Simulation summary

Q: What does r²SCAN give for Ba2Au5Si2 in P4/mmm, #123?
A: The colour CIELAB (L*) is 74, the colour CIELAB (a*) is 1, the colour CIELAB (b*) is 12 and the colour CIELAB (C*) is 12.